Simulation summary

Ta$_{2}$Bi$_{2}$SrO$_{9}$ (#36)
functional: r²SCAN+rVV10 and r²SCAN
largest shear thickness coupling k2: 16.9 %
largest clamped film e31f: 1.25 C/m²
largest harvesting figure: 6.7 GPa

TiHfO$_{4}$ (#18)
functional: r²SCAN
largest shear thickness coupling k2: 0.3 %
largest clamped film e31f: 0.54 C/m²
largest harvesting figure: 1.1 GPa